Simulation summary

Task: estimate the DFT (PBEsol) result for Au2InSnSb2 (gold indium tin antimonide) (R3m).
Answer: unit-cell volume (hexagonal axes, 18 atoms) 449.1 Å³

Q: What does PET-OMat-S (machine-learned potential) give for LiLaS2 (lithium lanthanum sulfide) (I41/amd)?
A: The unit-cell volume (Z = 4) is 382.2 Å³.